r²SCAN+U gives Li₂TiO₃ (lithium metatitanate) (C2/c) a cell volume of 206.9 Å³ and a number of formula units Z of 4.

r2SCAN meta-GGA gives Al2 Be2 O5 (Cm) a cell volume V of 175.7 Å³ and a number of formula units Z of 2.

r2SCAN meta-GGA gives LiFeSnPbO6 (R3) (remark: doubtful: the run may have ended in a false, metastable or unconverged electronic or spin state) a volume of the unit cell (hexagonal axes, Z = 3) of 345.8 Å³.

r²SCAN+U gives O12 V1 W4 (Fmm2) a unit cell volume of 834.4 Å³ and a number of atoms in the cell of 68.

r2SCAN meta-GGA gives zircon-type holmium vanadate a volume of the unit cell (24 atoms) of 314.6 Å³.

r2SCAN meta-GGA gives Fe2 Ta1 Te4 (I-42m) a unit cell volume of 441.6 Å³, a number of atoms in the cell of 14 and a volume per atom of 31.54 Å³.

DFT (PBEsol) predicts that Al1 Hf5 Zn4 (P4/mmm) has a unit-cell volume of 175.3 Å³, a number of formula units Z of 1 and a volume per atom of 17.53 Å³.

SevenNet-0 (machine-learned potential) gives ordered Cd₀.₅Zn₀.₅Se (P3m1) a conventional cell volume of 106.8 Å³ and a number of atoms in the cell of 4.